DFT results

According to MACE-MPA-0 (machine-learned potential), Cu1 Np1 O1 P1 (P4/nmm, no. 129) has a volume of the conventional unit cell (Z = 2) of 118.2 Å³.
At the DFT (LDA) level, SrCaTe6 (P-4) shows a volume of the conventional unit cell of 236.7 Å³ and a number of atoms in the cell of 8.
According to r²SCAN+rVV10, ZrTaOs2 (Fm-3m) has a volume of the conventional unit cell (16 atoms) of 264.0 Å³.
At the SevenNet-l3i5+D3(BJ) (machine-learned potential) level, Cs1 Rb3 Se2 (P-4m2, no. 115) shows a volume of the conventional unit cell of 265.2 Å³, a number of formula units Z of 1 and a volume per atom of 44.20 Å³.
According to DFT (r2SCAN), B2 C1 Rh2 U1 (I4/mmm, no. 139) has a volume of the conventional unit cell (Z = 2) of 147.8 Å³ and a volume per atom of 12.32 Å³.
At the MACE-MPA-0 (machine-learned potential) level, Pb3SnSe2Te2 (Cm) shows a volume of the conventional unit cell of 516.2 Å³ and a number of formula units Z of 2.
At the WC level, Mn5Si (R32) shows a volume of the conventional unit cell (hexagonal axes, 18 atoms) of 192.2 Å³.
At the DFT-PBEsol level, Ru1 Ti1 Zr1 (I4mm, no. 107) shows a volume of the conventional unit cell of 99.65 Å³ and a number of atoms in the cell of 6.
According to hybrid DFT (HSE06), gamma-MnO2 (C2/m) (remark: not the ground state) has a volume of the conventional unit cell (18 atoms) of 172.9 Å³.
According to hybrid DFT (HSE06), Au4In7Sb (P-43m) has a volume of the conventional unit cell (Z = 1) of 290.3 Å³.
According to DFT-PBEsol, NiAgCu2Al6 (P3m1) has a volume of the conventional unit cell of 148.9 Å³ and a number of formula units Z of 1.
According to MACE-MPA-0 (machine-learned potential), Co1 Pd1 Pt2 Sc4 (R-3m, no. 166) has a volume of the conventional unit cell (hexagonal axes, Z = 3) of 413.6 Å³.
At the r²SCAN+SOC level, RbLuTe2 (P63/mmc) shows a volume of the conventional unit cell of 289.7 Å³ and a number of atoms in the cell of 8.
At the DFT (r2SCAN) level, Li8 Nb7 O24 Ta1 (R3, no. 146) shows a volume of the conventional unit cell (hexagonal axes) of 1268 Å³, a number of formula units Z of 3 and a volume per atom of 10.57 Å³.
According to DFT-PBEsol, Au2 Pt3 Rh3 Zn4 (I4/mmm, no. 139) has a volume of the conventional unit cell of 341.6 Å³, a number of atoms in the cell of 24 and a volume per atom of 14.23 Å³.
At the MACE-MPA-0 (machine-learned potential) level, Ag1 As1 Cu2 S1 Te3 (Cm, no. 8) shows a volume of the conventional unit cell of 424.9 Å³ and a number of formula units Z of 2.